First-principles data

[DFT (r2SCAN)] Au2C2N2TeSe in P3m1, No. 156: volume = 26.4 Å³ per atom
[r2SCAN+SOC] MgZnS2 in Pmc21, holes: Seebeck coefficient at 600 K (doping 1e+18 per cm³) = 729 μV/K, Seebeck coefficient at 600 K (doping 1e+19 per cm³) = 531 μV/K, Seebeck coefficient at 600 K (doping 1e+20 per cm³) = 335 μV/K, Seebeck coefficient at 600 K (doping 1e+21 per cm³) = 154 μV/K
[MACE-MPA-0 (machine-learned potential)] Al4Cu3CoTa4 in Amm2, No. 38: lowest optical phonon at the zone centre (negative if imaginary) = 75.36 cm⁻¹
[DFT (PBEsol)] AlIn4Sb4As in I-4m2, No. 119: volume = 32.2 Å³ per atom